r2SCAN meta-GGA predicts that CuMgZn2Se4 (space group I-42m) has a calculated energy gap of 0.0 eV. r2SCAN meta-GGA predicts that MnCoIr2 (space group P63/mmc) has a calculated energy gap of 0.0 eV. r2SCAN+rVV10 gives Pd4CoNiIn6 (space group I4/mmm) a calculated energy gap of 0.0 eV. r2SCAN meta-GGA predicts that Mg3Zr13 (space group Amm2) has a calculated energy gap of 0.0 eV. HSE06 hybrid DFT gives PtSiS (space group P213) a calculated energy gap of 1.9 eV. evGW@r2SCAN predicts that SrAuO2 (space group C2/m) (uniaxially strained by -1% along [010]) has a calculated energy gap of 3.7 eV. r2SCAN meta-GGA predicts that the (001) surface of HfIn2 (space group I41/amd) (6.7 Å film) has a calculated energy gap of 0.0 eV. r2SCAN meta-GGA predicts that Gd2Tl3Sn3 (space group Pmmm) has a calculated energy gap of 0.0 eV. TPSS gives CaScTeSe (space group R3m) a calculated energy gap of 0.0 eV. HSE06 hybrid DFT gives Y6Au2Se3S (space group C2/m) a calculated energy gap of 0.0 eV. DD-RSH-CAM predicts that NaLiMgSe2 (space group P3m1) has a calculated energy gap of 3.8 eV. PBEsol+DMFT predicts that Mo2PtAg (space group Pmm2) has a calculated energy gap of 0.0 eV. r2SCAN meta-GGA gives RbPr(CO3)2 (space group C2/c) (remark: 4f levels left out) a calculated energy gap of 4.7 eV. HSE06 hybrid DFT gives CuHg2GaSe4 (space group I-4) a calculated energy gap of 0.5 eV. HSE12s+SOC gives Rh3Cd2Sb (space group P-3m1) (lattice fixed to that of Rh3Zn2Sb) a calculated energy gap of 0.0 eV. r2SCAN+SOC predicts that SrYAl4 (space group F-43m) ((110) in-plane biaxial strain of +1%, no out-of-plane cell relaxation) has a calculated energy gap of 0.0 eV. HSE06 hybrid DFT gives Au6Si (space group P4/mmm) a calculated energy gap of 0.0 eV. HSE06 hybrid DFT gives AgHf2O3(BO3) (space group P21/c) a calculated energy gap of 3.1 eV. HSE06 hybrid DFT predicts that Y3RuO7 (space group C2221) has a calculated energy gap of 2.3 eV. HSE06 hybrid DFT gives LaAuOSe (space group Cmme) a calculated energy gap of 1.6 eV. HSE06 hybrid DFT gives SiOI2 (space group Pna21) a calculated energy gap of 4.7 eV. r2SCAN+rVV10 gives Sr3Zr2NbN6 (space group C2/m) a calculated energy gap of 0.0 eV. DFT-LDA predicts that MoCo3Al2 (space group P4/mmm) has a calculated energy gap of 0.0 eV. r2SCANh gives Li3Sb2(BO3)3 (space group P21/c) a calculated energy gap of 4.5 eV. HSE06 hybrid DFT gives Cs2Ni2Mo3O12 (space group P213) a calculated energy gap of 5.1 eV. DFT-LDA gives YSi (space group P21/m) a calculated energy gap of 0.0 eV. When YSi (Cmcm) is measured, the band gap is 0 eV (metallic, no gap). r2SCAN meta-GGA predicts that Ca3Cu2Au9 (space group Immm) has a calculated energy gap of 0.0 eV. HSE06 hybrid DFT predicts that TiWZn4 (space group P4/mmm) has a calculated energy gap of 0.0 eV. HSE03 predicts that SiSn (space group R-3m) has a calculated energy gap of 0.0 eV. r2SCAN meta-GGA gives Nb8Ru (space group I4/mmm) (uniaxially strained by -1% along [100]) a calculated energy gap of 0.0 eV. HSE06 hybrid DFT gives RbCeMnO4 (space group Imma) a calculated energy gap of 2.3 eV. HSE06 hybrid DFT predicts that Cs2Ce2NpS6 (space group C2/m) has a calculated energy gap of 2.4 eV.